Cu2InF6 [Pnnm, orthorhombic] by r2SCAN + spin-orbit coupling → spin part of the magnetisation 0.10 T
MnCoNi14 [Amm2] by r2SCAN + spin-orbit coupling → spin part of the magnetisation 1.08 T
MgTaFe4 [F-43m] by r2SCAN + spin-orbit coupling → spin part of the magnetisation 1.05 T
HfWFe4 [F-43m, cubic] by r2SCAN + spin-orbit coupling → spin part of the magnetisation 1.31 T
V3MnFe [C2/m] by r2SCAN + spin-orbit coupling → spin part of the magnetisation 0.13 T
Cs2RbV3F12 [P-1, triclinic] by r2SCAN + spin-orbit coupling → spin part of the magnetisation 0.23 T
Cu3MnS4 [I-42m, tetragonal] by r2SCAN + spin-orbit coupling → spin part of the magnetisation 0.16 T
FeNi6Cu [P-6m2, hexagonal] by r2SCAN + spin-orbit coupling → spin part of the magnetisation 0.96 T
Fe3Pd2Pt [Cmmm, orthorhombic] by r2SCAN + spin-orbit coupling → spin part of the magnetisation 1.49 T
Hf2V3Mn [R-3m, rhombohedral] by r2SCAN + spin-orbit coupling → spin part of the magnetisation 0.19 T
HfTiFe4 [P-3m1] by r2SCAN + spin-orbit coupling → spin part of the magnetisation 0.99 T
Ni12ZnGa3 [P4/mmm] by r2SCAN + spin-orbit coupling → spin part of the magnetisation 0.29 T